Computed values

* ordered Cd0.5Zn0.5O [R3m, #160]: r2SCAN meta-GGA unit-cell volume (hexagonal axes, 12 atoms) 166.7 Å³
* LaCe3In2Ge4 (lanthanum cerium indium germanide) [Amm2, #38]: DFT (PBEsol) unit-cell volume 475.7 Å³, number of formula units Z 2
* LaBiO2 (lanthanum bismuth oxide) [P21/m, #11]: r²SCAN+rVV10 unit-cell volume 349.1 Å³, number of formula units Z 4
* Co2P (dicobalt phosphide) [Pnma, #62]: r2SCAN meta-GGA unit-cell volume 127.6 Å³, number of formula units Z 4
* SnSTe [F-43m, #216]: r2SCAN meta-GGA unit-cell volume 1408 Å³, number of atoms in the cell 48
* B4NP2As [Pmm2]: vdW-DF2 unit-cell volume (Z = 1) 92.24 Å³, volume per atom 11.53 Å³
* Ni-Co-Pb compound Ni2CoPb [F-43m, #216]: r2SCAN meta-GGA (remark: doubtful) unit-cell volume (16 atoms) 221.1 Å³
* CoNiCu2Al6 [P3m1]: DFT (PBEsol) unit-cell volume (10 atoms) 138.9 Å³, volume per atom 13.89 Å³